Calculated properties

BaNiCu$_{2}$ (R3m) | r²SCAN | volume per atom 20.5 Å^3/atom
Rb$_{2}$CaPaTe$_{4}$ (P2/m) | r²SCAN+rVV10 | energy above the convex hull 0.0 meV/atom | cohesive energy (E$_{coh}$) 4.03 eV atom⁻¹ | ρ 5.17 g cm⁻³ | heat of formation with spin-orbit effects included -1.426 eV atom⁻¹
Rb$_{2}$MnNp$_{2}$S$_{6}$ (C2/m), 237Np Mössbauer effect | r²SCAN+rVV10 | Np isomer shift relative to NpAl$_{2}$ -5 mm/s
Ta$_{2}$SeS$_{2}$ (P2$_{1}$/m) | r²SCAN | unscreened plasma frequency 2.05 eV | r.m.s. Fermi speed 2.69 ×10⁵ m/s | ρλ 38.1 ×10⁻¹⁶ Ω m² | minimum plasma frequency 0.73 eV | maximum plasma frequency 2.92 eV | resistivity × MFP along the best axis 21.6 ×10⁻¹⁶ Ω m²
Pd$_{15}$ZnBi$_{4}$ (P4/mmm) | r²SCAN | compression modulus 146 GPa
La$_{3}$TaO$_{7}$ (Pnma) | r²SCAN | volume per atom 15.1 Å^3/atom
Cs$_{2}$MgCdAs$_{2}$ (P$\bar{4}$m2) | r²SCAN+rVV10 | in-plane (ab) electron effective mass 0.21 m_e | m$_{e}$*[001] 0.85 m_e
a-Ge$_{20}$Sb$_{14}$Se$_{66}$ | r²SCAN+rVV10 (remark: a learned potential made the glass; this method failed its lab check; its conductivities tend to be low) | AF thermal conductivity at 600 K 0.143 W/mK
Ta5Nb2W5 (C2/m) | r²SCAN | ε″ (interband, 0.5 eV) 89 | ε″ (interband, 0.75 eV) 37 | ε″ (interband, 1 eV) 22 | ε″ (interband, 1.25 eV) 18 | ε″ (interband, 1.5 eV) 19 | ε″ (interband, 2 eV) 21
Cs4NaU3O12 (Im-3m) | r²SCAN | net spin moment with SOC 0.00 μB per formula unit
In$_{3}$Ga$_{2}$P$_{3}$Sb$_{2}$ (R3m), uniaxial ε_[1$\bar{1}$00] = +3%, ε$_{⊥}$ = 0 | PET-OMat-S+D3(BJ) (machine-learned potential) (remark: without LO-TO splitting) | ω$_{max}$(Γ) 338 cm^-1
Ni$_{3}$Ga$_{2}$Al (P$\bar{3}$m1) | r²SCAN | ε″ (interband, 3 eV) 9.0 | ε″ (interband, 5 eV) 7.1
SrGaP (Pnma) | r²SCAN | total magnetic moment per atom 0.00 Bohr magnetons per atom
Ca$_{2}$Pt$_{3}$Si$_{5}$ (Ibam) | r²SCAN | shear modulus 51.6 GPa | Young's modulus 137 GPa | Poisson ratio 0.33 | ρ 7.78 g cm⁻³ | B 131 GPa | universal anisotropic index 0.51
PdAg$_{8}$ (I4/mmm) | r²SCAN | 4d-projected local density of states at the Fermi level per eV per palladium atom 0.16 | 4d-projected local density of states at the Fermi level per eV per silver atom 0.037
LiMgAs (F-43m), holes | HSE06 + SOC | Seebeck coefficient (1e+18 cm⁻³ doping, 900 K) 698 μV/K | Seebeck coefficient (1e+19 cm⁻³ doping, 900 K) 501 μV/K | Seebeck coefficient (1e+20 cm⁻³ doping, 900 K) 308 μV/K | Seebeck coefficient (1e+21 cm⁻³ doping, 900 K) 145 μV/K
IrNi3Se8 (P-3m1), sheet, 3 layers | rVV10 | cleavage energy 0.73 J/m2
Ag (Im-3m) | PBEsol | electronic DOS in a window of about ±0.2 eV centered on the Fermi energy 0.281 states/eV per atom | mean carrier speed at the Fermi energy 13.68 10⁵ m/s | elastic constant C$_{11}$ 108.2 GPa | elastic constant C$_{12}$ 118.8 GPa | elastic constant C$_{44}$ 66.46 GPa
F$\bar{4}$3m AlP(110)/Cmcm Sr$_{3}$Sn$_{2}$O$_{7}$(100) stack | r²SCAN+rVV10 | work of separation per unit area 0.832 J/m2 | d$_{min}$ (film–substrate) 1.83 Å | interface dipole 3.38 eV
PdAg$_{5}$Au$_{4}$ (P4/mmm) | r²SCAN | shear modulus 30.3 GPa | Young's modulus 84.3 GPa | Poisson ratio 0.39 | ρ 13.9 g cm⁻³ | B 130 GPa | universal anisotropic index 1.0
BaCe$_{2}$CuS$_{5}$ (I4/mcm) | r²SCAN | volume per atom 22.5 Å^3/atom
BiO2 (C2/c) | r²SCAN shifted to the HSE06 gap | RI at 589 nm (along b) 2.53 | refractive index at 589 nm at 42° to the c axis 2.60 | n(589 nm) at 24° from the a axis 2.69
Zr$_{2}$GaN (R3m), (11$\bar{2}$0) slab, 4.8 Å slab | HSE06 | electronic DOS in a window of about ±0.2 eV centered on the Fermi energy 0.458 states/eV per atom
RbTl2UI6 (R3) | HSE06 | maximum absolute site-projected moment within U spheres 2.86 Bohr magnetons